Computed values

Within HSE06, Cs4HClBr2 [#10] (remark: doubtful) is found to have a hole conductivity effective mass (directional harmonic mean) of 3.221 m₀.

RbLi6OsO6 [#166] was studied in r²SCAN, where its electron effective mass m* equals 45.00 m₀.

Within r²SCAN+rVV10, Rb2GeS3 [#12] is found to have a hole effective mass along the b axis of 2.1 m₀, a m_h at 4° to the (001) plane normal of 3.2 m₀ and a valence-band hole effective mass at an angle of 4° to a of 6.2 m₀.

TiNbSe4 [#10] (-1% biaxial strain in the (001) plane) was studied in rVV10, where its electronic DOS in a window of about ±0.2 eV centered on the Fermi energy equals 0.525 states/eV per atom, its energy relative to the unstrained structure equals 1.850 meV/atom and its average of the two in-plane principal stresses (tension taken as positive) equals -1.403 GPa.